DFT results

Compound & Space group & Method & Result \\
\hline
orthorhombic Al4 Pt1 Rh1 Sr2 & Amm2, orthorhombic & r2SCAN & shortest Rh–Al bond length 2.53 Å; shortest Pt–Al bond length 2.56 Å; shortest Sr–Rh bond length 3.03 Å; shortest Sr–Pt bond length 3.07 Å \\
KPbO2 & P-1 & r2SCAN & shortest Pb–O bond length 2.14 Å; shortest K–O bond length 2.69 Å \\